First-principles data

- monoclinic Ni<sub>2</sub>SnO<sub>5</sub> (space group C2/c): r2SCAN+U+rVV10 cell volume (32 atoms) 322.6 Å³, volume per atom 10.08 Å³
- tetragonal Ti<sub>2</sub>VIr<sub>3</sub> (space group P4/mmm): PET-OMAD-S (machine-learned potential) cell volume 85.12 Å³, number of atoms in the cell 6, volume per atom 14.19 Å³
- Ga4Se4TeS (space group C2/m): r2SCAN+rVV10 cell volume 447.9 Å³, number of atoms in the cell 20, volume per atom 22.40 Å³
- monoclinic Cs<sub>5</sub>KH<sub>4</sub>F<sub>2</sub> (space group C2/m): r2SCAN+D3(BJ)-ATM+SOC cell volume (24 atoms) 675.8 Å³
- orthorhombic NiZnAsBr (space group Pmmn): r2SCAN+rVV10 cell volume 169.8 Å³, number of formula units Z 2
- Cd5CrNi2O8 (space group P4/mmm): SevenNet-0 (machine-learned potential) cell volume (Z = 1) 199.1 Å³
- rhombohedral Pb<sub>2</sub>Zn<sub>3</sub>S<sub>3</sub>Te<sub>2</sub> (space group R3m): PET-MAD-S 1.6 (machine-learned potential) cell volume (hexagonal axes, 30 atoms) 850.7 Å³
- Y2CuAgSe4 (space group Pm): r²SCAN cell volume (8 atoms) 197.3 Å³
- hexagonal BaMnO<sub>3</sub> (space group P6<sub>3</sub>mc): SCAN cell volume (Z = 2) 135.0 Å³, volume per atom 13.50 Å³
- Hf3TaN2 (space group P63/mmc): r²SCAN cell volume 176.0 Å³, number of atoms in the cell 12
- rhombohedral NaClF<sub>2</sub> (space group R-3m): DFT-LDA cell volume (hexagonal axes, Z = 3) 189.2 Å³
- RhIn3 (space group P42/mnm): DFT-LDA cell volume (Z = 4) 338.5 Å³, volume per atom 21.16 Å³
- cubic Ga<sub>3</sub>MoO<sub>6</sub> (space group Ia-3): r²SCAN cell volume (Z = 8) 841.6 Å³
- monoclinic HfTi<sub>7</sub>N<sub>8</sub> (space group P2/m): r²SCAN cell volume 157.0 Å³, number of formula units Z 1
- monoclinic TaWNbP<sub>3</sub> (space group Cm): r²SCAN cell volume 184.4 Å³, number of atoms in the cell 12
- V7Te10 (space group C2/m): r2SCAN+rVV10 cell volume 826.9 Å³, number of formula units Z 2
- orthorhombic MgGa<sub>2</sub>SiAs<sub>4</sub> (space group Ama2): HSE cell volume 742.5 Å³, number of atoms in the cell 32
- rhombohedral Ti<sub>4</sub>SiC<sub>5</sub> (space group R3m): r2SCAN+rVV10 cell volume (hexagonal axes) 354.4 Å³, number of atoms in the cell 30
- chalcopyrite CuAlS<sub>2</sub>: PET-MAD-S 1.6 (machine-learned potential) cell volume 293.8 Å³, number of formula units Z 4, volume per atom 18.36 Å³
- monoclinic LaY<sub>3</sub>Te<sub>4</sub>F<sub>4</sub> (space group P2/m): r²SCAN cell volume (12 atoms) 304.4 Å³
- trigonal HfSi<sub>2</sub>C<sub>3</sub> (space group P3m1): HSE cell volume (6 atoms) 72.69 Å³
- rhombohedral ZnIn<sub>4</sub>As<sub>4</sub>S (space group R3m): PET-OMat-S (machine-learned potential) cell volume (hexagonal axes, 30 atoms) 839.6 Å³
- Bi2SnO5 (space group Cmc21): GGA-PBEsol cell volume (Z = 4) 496.1 Å³
- tetragonal CdSiBi<sub>2</sub> (space group I-42d): GGA-PBEsol cell volume 528.2 Å³, number of formula units Z 4
- cubic TiTaMoIr (space group F-43m): GGA-PBEsol cell volume (16 atoms) 246.2 Å³, volume per atom 15.39 Å³
- VPt4 (space group I4/m): HSE cell volume 146.1 Å³, number of atoms in the cell 10
- rhombohedral Pd<sub>2</sub>Cd (space group R-3m): rev-vdW-DF2 cell volume (hexagonal axes, Z = 3) 147.1 Å³, volume per atom 16.34 Å³
- pyrite-type GeO<sub>2</sub>: r²SCAN cell volume (Z = 4) 103.4 Å³
- In2Ga2AlAs5 (space group Imm2): r²SCAN cell volume (20 atoms) 498.3 Å³, volume per atom 24.92 Å³
- orthorhombic Cs<sub>3</sub>FeO<sub>4</sub> (space group P2<sub>1</sub>2<sub>1</sub>2<sub>1</sub>): r2SCAN+U cell volume (32 atoms) 715.2 Å³
- orthorhombic SrIrPd (space group Imma): HSE cell volume 234.9 Å³, number of formula units Z 4
- orthorhombic NiSi (space group Pmmn): DFT-LDA cell volume (4 atoms) 44.15 Å³